Simulation summary

crystal & symmetry & theory & result \\
\hline
C$_{22}$H$_8$NiO$_6$S$_{12}$ & P2$_1$/c, #14 & r²SCAN+D3(BJ) & volume of the conventional unit cell (98 atoms) 1375 Å³ \\
As1 Cl2 Cs1 Sr2 & P-6m2, #187 & DFT (r2SCAN) & unit cell volume 206.9 Å³; number of formula units Z 1 \\
Br4 Cl4 Hf1 Zr1 & P2, #3 & PET-OMAD-S+D3(BJ) (machine-learned potential) & volume of the unit cell 276.7 Å³; number of atoms in the cell 10 \\
Ba3 Ni1 O6 Zn2 & C2, #5 & rigid-ion Morse (force field) & cell volume 411.2 Å³; number of formula units Z 2; volume per atom 17.13 Å³ \\
infinite-layer CaCuO$_2$ & - & SevenNet-0 (machine-learned potential) & unit-cell volume (Z = 1) 48.02 Å³ \\
Al1 Ca2 Sr1 & P4mm, #99 & DFT (PBEsol) & volume of the conventional unit cell (Z = 1) 139.8 Å³; volume per atom 34.96 Å³ \\
Ca1 F6 Sn1 & Fm-3m, #225 & DFT (r2SCAN) & unit cell volume (32 atoms) 602.3 Å³; volume per atom 18.82 Å³ \\
O7 Pa2 Sr2 & Fd-3m, #227 & DFT (r2SCAN) & unit cell volume 1462 Å³; number of atoms in the cell 88 \\
As2 Sb1 Zn1 & Cm, #8 & DFT-LDA & volume of the conventional unit cell 170.5 Å³; number of formula units Z 2; volume per atom 21.31 Å³ \\
Ba1 Cd1 O1 S1 & P6$_3$mc, #186 & DFT (r2SCAN) & unit cell volume 191.1 Å³; number of formula units Z 2; volume per atom 23.89 Å³ \\
Mg1 O4 Ti2 & Fd-3m, #227 & PET-OMat-S (machine-learned potential) & volume of the unit cell 625.3 Å³; number of atoms in the cell 56 \\
GaAlN2 & P4/mmm & DFT-LDA & conventional cell volume (4 atoms) 34.68 Å³ \\
Na2 O4 U1 & Cmmm, #65 & DFT (r2SCAN) & unit cell volume 226.1 Å³; number of atoms in the cell 14 \\
Ca4 O6 Ru1 & R-3c, #167 & DFT (r2SCAN) & cell volume V (hexagonal axes, 66 atoms) 838.2 Å³ \\
HfSiO4 & F-43m & LAK & unit cell volume 549.7 Å³; number of formula units Z 4 \\
Li2InGaSe4 & I-42m & r²SCAN+SOC & volume of the unit cell (16 atoms) 392.5 Å³ \\
Cu2 Ti1 Zn1 & P4/mmm, #123 & DFT (r2SCAN) & cell volume 53.09 Å³; number of atoms in the cell 4; volume per atom 13.27 Å³ \\
Hf4Si2CP & P-3m1 & DFT (PBEsol) & volume of the unit cell 131.8 Å³; number of formula units Z 1 \\
C1 Si1 & Aem2, #39 & hybrid DFT (HSE06) & volume of the conventional unit cell (Z = 20) 426.4 Å³; volume per atom 10.66 Å³ \\
Ge1 O8 Si1 W2 & Cmm2, #35 & SevenNet-l3i5 (machine-learned potential) & volume of the unit cell 253.7 Å³; number of formula units Z 2 \\
Bi3 Nd4 Te1 & I4/mmm, #139 & r²SCAN+rVV10 & cell volume 533.3 Å³; number of atoms in the cell 16 \\
Nb1 Sb2 & C2/m, #12 & SevenNet-l3i5 (machine-learned potential) & cell volume V (Z = 4) 277.0 Å³ \\
Bi2Te3 & R-3m & PET-OMAD-S+D3(BJ) (machine-learned potential) & cell volume (hexagonal axes) 473.3 Å³; number of formula units Z 3; volume per atom 31.55 Å³ \\
Mo3 Sc1 W2 & P4/mmm, #123 & DFT (r2SCAN) & unit-cell volume (6 atoms) 99.12 Å³; volume per atom 16.52 Å³ \\
Pd13 Si2 & P-1, #2 & DFT (PBEsol) & volume of the conventional unit cell 214.6 Å³; number of atoms in the cell 15 \\
Al2 As2 In3 P3 & R3m, #160 & MACE-MPA-0 (machine-learned potential) & unit cell volume (hexagonal axes, 30 atoms) 755.6 Å³ \\
BiAlSb2 & P-4m2 & DFT (PBE) & cell volume V 148.3 Å³; number of atoms in the cell 4; volume per atom 37.07 Å³ \\
In1 S1 Sb3 Te5 & Pm, #6 & rVV10 & unit cell volume 322.4 Å³; number of formula units Z 1; volume per atom 32.24 Å³ \\
Ba1 La2 O4 & Fd-3m, #227 & MACE-MPA-0+D3(BJ) (machine-learned potential) & unit-cell volume 1153 Å³; number of formula units Z 8 \\
Bi2 S5 Si1 & P-1, #2 & r²SCAN+rVV10 & unit cell volume (16 atoms) 408.0 Å³ \\
Hg3 Mg1 Te4 & R3m, #160 & PET-OMAD-S (machine-learned potential) & unit cell volume (hexagonal axes) 823.1 Å³; number of formula units Z 3 \\
Hf2 N2 O1 & C2/c, #15 & hybrid DFT (HSE06) & volume of the conventional unit cell (Z = 4) 249.8 Å³ \\